First-principles data

When Cr₅O₉ (P-1, triclinic) is calculated with r2SCAN+U, the saturation magnetic polarisation Js is 1.03 T and the spin polarization at the Fermi level is 100 %.